Simulation summary

When LaGaTe2 in Pmn21 is calculated with LDA+SOC, the hole effective mass m$_h$* harmonically averaged over directions is 0.405 mₑ.
When perovskite CaRbH$_3$ (+2.4% equibiaxial strain in (001), other strain components zero) is calculated with TPSS (remark: doubtful), the hole effective mass m$_h$* harmonically averaged over directions is 2.064 mₑ.
We ran r2SCAN+rVV10 on SnS in P21/m and found that its hole effective mass m$_h$* harmonically averaged over directions is 0.161 mₑ. As measured, SnS (orthorhombic, Pnma) has a hole mass of 0.95 m_e (density-of-states).
We ran SCAN on ordered AgAlS$_{0.5}$Se$_{1.5}$ in C2 (remark: doubtful) and found that its hole effective mass m$_h$* harmonically averaged over directions is 0.562 mₑ.
We ran r²SCAN on ordered In$_{0.125}$Ga$_{0.125}$Al$_{0.75}$P in Cm and found that its hole effective mass m$_h$* harmonically averaged over directions is 0.399 mₑ.
When MgGeO$_3$ in P4mm is calculated with r²SCAN (remark: doubtful), the hole effective mass m$_h$* harmonically averaged over directions is 1.216 mₑ.
We ran r²SCAN on PbMg$_3$SrN$_4$ in Cm (+1.5% uniaxial strain parallel to [001]) (remark: doubtful) and found that its hole effective mass m$_h$* harmonically averaged over directions is 1.202 mₑ.
We ran GGA-PBEsol on a free-standing 2D crystal of ordered GeSe$_{0.5}$Te$_{0.5}$ (-1.5% uniaxial strain along the shortest lattice vector) and found that its hole effective mass m$_h$* harmonically averaged over directions is 0.118 mₑ, its ΔE vs. the undeformed cell is 1.226 meV atom⁻¹ and its σ$_{2D}$ (uniaxial, tensile positive) is -0.600 N/m.
When Cu$_2$Cd$_2$Ca$_3$As$_4$ in P-3m1 is calculated with GGA-PBEsol (remark: doubtful: the gap is so narrow that the bands may be inverted), the hole effective mass m$_h$* harmonically averaged over directions is 0.067 mₑ.
When Sn$_3$Zr$_2$S$_6$Se$_4$ in P3m1 is calculated with r2SCAN+D3(BJ), the hole effective mass m$_h$* harmonically averaged over directions is 0.353 mₑ.
When La2YBiO4Te2 in Amm2 (-1% uniaxial strain along [010]) is calculated with r²SCAN, the hole effective mass m$_h$* harmonically averaged over directions is 0.632 mₑ, the ΔE vs. the undeformed cell is 0.946 meV atom⁻¹ and the uniaxial stress σ (positive in tension) is -1.352 GPa.
When AuMgCsS$_2$ in Cmme is calculated with r2SCAN+SOC (remark: doubtful), the hole effective mass m$_h$* harmonically averaged over directions is 0.530 mₑ.